Simulation summary

Crystal & Space group & Method & Remark & Result \\
\hline
NaCr2AmO8 & I-4m2 & r2SCAN & - & net magnetic moment 6.0 μB per formula unit \\
LaC9 & C2/m, monoclinic & r2SCAN+rVV10 & - & total spin moment 0.00 μB per formula unit \\
Sr3Ni2O6 & R-3c, rhombohedral & r2SCAN & the magnetic order is undecided & net magnetic moment 2.00 μB/formula unit \\
LuScMn2O6 & P-3m1, trigonal & LDA & another spin order may be lower & total magnetic moment per formula unit 7.37 μB \\
FeRuPtGe & Pmn2_1, orthorhombic & r2SCAN & - & net moment 4.07 μB/formula unit \\
SnSbSe2S2 & P-3m1, trigonal & r2SCAN+rVV10 & - & magnetic moment 0.00 μB per formula unit \\
ScMnSb & P-62m & r2SCAN & - & total moment μ_tot 2.97 μB per formula unit \\
Sc4Al4O11 & P1, triclinic & r2SCAN & - & total spin moment 0.00 μB per formula unit \\